Computed values

1. calcium tantalum oxynitride (No. 26): r2SCAN meta-GGA (remark: signs depend on the cell's orientation) piezoelectric constant e15 0.86 C/m2, piezoelectric constant e24 2.35 C/m2, piezoelectric constant e31 0.51 C/m2, piezoelectric constant e32 4.27 C/m2, piezoelectric constant e33 5.65 C/m2
2. VCr4CuSe8 (No. 216): r²SCAN and HSE06 (remark: signs depend on the cell's orientation) piezoelectric constant e14 0.09 C/m2
3. AlCdAgTe3 (No. 8): r²SCAN+rVV10 and r²SCAN (remark: signs depend on the cell's orientation) piezoelectric constant e11 0.17 C/m2, piezoelectric constant e12 -0.06 C/m2, piezoelectric constant e13 -0.05 C/m2, piezoelectric constant e15 -0.04 C/m2, piezoelectric constant e24 0.00 C/m2, piezoelectric constant e26 -0.04 C/m2